Within r²SCAN with HSE06 band edges, largely disordered La3Ti deposited on a-HfO2 (remark: a learned potential made the glass; doubtful) is found to have a hole injection barrier of 4.614 eV.